Simulation summary

formula & symmetry & case & functional & remark & result \\
\hline
tristrontium tungstate & Cc & holes & r2SCAN + spin-orbit coupling & The holes are so heavy that they may hop rather than move in bands, which the calculation assumes & Seebeck coefficient at 600 K and a carrier concentration of 1e+18 cm⁻³ 784 uV/K; Seebeck coefficient at 600 K and a carrier concentration of 1e+19 cm⁻³ 586 uV/K; Seebeck coefficient at 600 K and a carrier concentration of 1e+20 cm⁻³ 388 uV/K; Seebeck coefficient at 600 K and a carrier concentration of 1e+21 cm⁻³ 189 uV/K \\
α-AgGaO2 & R-3m & holes & r2SCAN + spin-orbit coupling & The undoped crystal's own electrons and holes change the coefficient by 10 μV/K or more up to 10¹⁸ per cm³ at 900 K, and the second set's often at heavier doping and lower temperature too. Those values hang on the gap, and on giving electrons and holes the same relaxation time. r2SCAN usually makes a gap too narrow. HSE06 gives these bands a gap of 2.01 eV & Seebeck coefficient at 600 K and a carrier concentration of 1e+18 cm⁻³ 782 uV/K; Seebeck coefficient at 600 K and a carrier concentration of 1e+19 cm⁻³ 584 uV/K; Seebeck coefficient at 600 K and a carrier concentration of 1e+20 cm⁻³ 386 uV/K; Seebeck coefficient at 600 K and a carrier concentration of 1e+21 cm⁻³ 195 uV/K \\
Sr$_3$Te$_4$O$_{11}$ & P-1 & electron transport & r2SCAN + spin-orbit coupling & - & Seebeck coefficient at 600 K and a carrier concentration of 1e+18 cm⁻³ -672 uV/K; Seebeck coefficient at 600 K and a carrier concentration of 1e+19 cm⁻³ -473 uV/K; Seebeck coefficient at 600 K and a carrier concentration of 1e+20 cm⁻³ -275 uV/K; Seebeck coefficient at 600 K and a carrier concentration of 1e+21 cm⁻³ -71 uV/K \\
Sn$_3$Ba$_5$ & I4/mcm & holes & HSE06 + spin-orbit coupling & - & Seebeck coefficient at 600 K and a carrier concentration of 1e+18 cm⁻³ 42 uV/K; Seebeck coefficient at 600 K and a carrier concentration of 1e+19 cm⁻³ 45 uV/K; Seebeck coefficient at 600 K and a carrier concentration of 1e+20 cm⁻³ 67 uV/K; Seebeck coefficient at 600 K and a carrier concentration of 1e+21 cm⁻³ 20 uV/K \\
α-LiAB & - & electron transport & HSE06 + spin-orbit coupling & - & Seebeck coefficient at 600 K and a carrier concentration of 1e+18 cm⁻³ -516 uV/K; Seebeck coefficient at 600 K and a carrier concentration of 1e+19 cm⁻³ -320 uV/K; Seebeck coefficient at 600 K and a carrier concentration of 1e+20 cm⁻³ -143 uV/K \\
PdLa$_2$S$_3$ & C2/c & holes & r2SCAN + spin-orbit coupling & - & Seebeck coefficient at 600 K and a carrier concentration of 1e+18 cm⁻³ 664 uV/K; Seebeck coefficient at 600 K and a carrier concentration of 1e+19 cm⁻³ 466 uV/K; Seebeck coefficient at 600 K and a carrier concentration of 1e+20 cm⁻³ 268 uV/K; Seebeck coefficient at 600 K and a carrier concentration of 1e+21 cm⁻³ 78 uV/K \\
θ-tantalum mononitride & - & holes & r2SCAN + spin-orbit coupling & The undoped crystal's own electrons and holes change the coefficient by 10 μV/K or more up to 10¹⁹ per cm³ at 300 K, up to 10²⁰ at 600 K and up to 10²⁰ at 900 K, and the second set's often at heavier doping and lower temperature too. Those values hang on the overlap, and on giving electrons and holes the same relaxation time. r2SCAN can close a real gap. HSE06 gives these bands no gap & Seebeck coefficient at 600 K and a carrier concentration of 1e+18 cm⁻³ 38 uV/K; Seebeck coefficient at 600 K and a carrier concentration of 1e+19 cm⁻³ 43 uV/K; Seebeck coefficient at 600 K and a carrier concentration of 1e+20 cm⁻³ 69 uV/K \\
Nb2Se9 & P-1 & electrons & r2SCAN + spin-orbit coupling & The undoped crystal's own electrons and holes change the coefficient by 10 μV/K or more up to 10¹⁹ per cm³ at 900 K, and the second set's often at heavier doping and lower temperature too. Those values hang on the gap, and on giving electrons and holes the same relaxation time. r2SCAN usually makes a gap too narrow. HSE06 gives these bands a gap of 1.48 eV & Seebeck coefficient at 600 K and a carrier concentration of 1e+18 cm⁻³ -696 uV/K; Seebeck coefficient at 600 K and a carrier concentration of 1e+19 cm⁻³ -502 uV/K; Seebeck coefficient at 600 K and a carrier concentration of 1e+20 cm⁻³ -305 uV/K; Seebeck coefficient at 600 K and a carrier concentration of 1e+21 cm⁻³ -114 uV/K \\
perovskite calcium zirconium sulfide & Pnma & electron transport & HSE06 + spin-orbit coupling & - & Seebeck coefficient at 600 K and a carrier concentration of 1e+18 cm⁻³ -672 uV/K; Seebeck coefficient at 600 K and a carrier concentration of 1e+19 cm⁻³ -475 uV/K; Seebeck coefficient at 600 K and a carrier concentration of 1e+20 cm⁻³ -282 uV/K; Seebeck coefficient at 600 K and a carrier concentration of 1e+21 cm⁻³ -104 uV/K \\
alpha-yttrium sulfide fluoride & - & electron transport & r2SCAN + spin-orbit coupling & - & Seebeck coefficient at 600 K and a carrier concentration of 1e+18 cm⁻³ -483 uV/K; Seebeck coefficient at 600 K and a carrier concentration of 1e+19 cm⁻³ -287 uV/K; Seebeck coefficient at 600 K and a carrier concentration of 1e+20 cm⁻³ -116 uV/K \\
Ag2SiS3 & P21/c & holes & HSE06 + spin-orbit coupling & - & Seebeck coefficient at 600 K and a carrier concentration of 1e+18 cm⁻³ 712 uV/K; Seebeck coefficient at 600 K and a carrier concentration of 1e+19 cm⁻³ 514 uV/K; Seebeck coefficient at 600 K and a carrier concentration of 1e+20 cm⁻³ 317 uV/K; Seebeck coefficient at 600 K and a carrier concentration of 1e+21 cm⁻³ 136 uV/K \\
orthoenstatite magnesium metasilicate & - & holes & r2SCAN + spin-orbit coupling & The holes are so heavy that they may hop rather than move in bands, which the calculation assumes & Seebeck coefficient at 600 K and a carrier concentration of 1e+18 cm⁻³ 774 uV/K; Seebeck coefficient at 600 K and a carrier concentration of 1e+19 cm⁻³ 576 uV/K; Seebeck coefficient at 600 K and a carrier concentration of 1e+20 cm⁻³ 377 uV/K; Seebeck coefficient at 600 K and a carrier concentration of 1e+21 cm⁻³ 176 uV/K \\